Calculated properties

compound	symmetry	functional	result
KLuMo2O8	P-3m1	DFT (r2SCAN)	n-type DOS effective mass 3.3 m_e; effective DOS Nc (T = 300 K) 1.5e+20 per cm³; energy offset of the second conduction band from the first 0.00 eV; effective mass of holes 7.6 m_e; density of states effective mass of holes 18 m_e; valence band effective density of states Nv at 300 K 1.9e+21 per cm³
C36H16N4O2	P-1	r²SCAN+rVV10	n-type DOS effective mass 3.6 m_e; effective DOS Nc (T = 300 K) 1.7e+20 per cm³; energy offset of the second conduction band from the first 1.15 eV; effective mass of holes 2.4 m_e; density of states effective mass of holes 4.6 m_e; valence band effective density of states Nv at 300 K 2.4e+20 per cm³
ClI2Ti	Cmcm	r²SCAN+U+rVV10	n-type DOS effective mass 3.7 m_e; effective DOS Nc (T = 300 K) 1.8e+20 per cm³; gap to the next-higher conduction band in the same spin channel 0.00 eV; effective mass of holes 4.0 m_e; density of states effective mass of holes 8.6 m_e; valence band effective density of states Nv at 300 K 6.3e+20 per cm³
K4Ni(N3)6·2H2O	P-1	DFT (r2SCAN)	n-type DOS effective mass 15 m_e; effective DOS Nc (T = 300 K) 1.4e+21 per cm³; gap to the next-higher conduction band in the same spin channel 0.02 eV; effective mass of holes 20 m_e; density of states effective mass of holes 9.0 m_e; valence band effective density of states Nv at 300 K 6.7e+20 per cm³